Simulation summary

1. AlCoTa₄ [#124]: PBEsol enthalpy of formation -0.20 eV per atom
2. CoZr₆As₂ [#189]: r²SCAN enthalpy of formation -0.78 eV per atom
3. NaYSSe [R3m]: PBEsol enthalpy of formation -1.80 eV per atom
4. MoMn₄N₅ [#87]: r²SCAN enthalpy of formation -0.50 eV per atom
5. HgC3NH4Br2 [P-1]: r2SCAN+rVV10 enthalpy of formation -0.20 eV per atom
6. ZnTi2GeS6 [Pm]: r2SCAN+rVV10 enthalpy of formation -1.12 eV per atom
7. SnCdCaF₆ [#149]: r²SCAN enthalpy of formation -2.92 eV per atom
8. InAg₆Ni₃Sb [#8]: PET-OMat-S (machine-learned potential) enthalpy of formation 0.11 eV per atom
9. Pd₈LaSr₃ [#160]: r²SCAN enthalpy of formation -0.70 eV per atom
10. TaNbPd [P4/nmm]: r²SCAN enthalpy of formation -0.27 eV per atom
11. Mn₃Th₂LaC₆ [#38]: r²SCAN enthalpy of formation -0.29 eV per atom
12. Sn₂SbO₆ [#143]: r2SCAN+rVV10 enthalpy of formation -1.71 eV per atom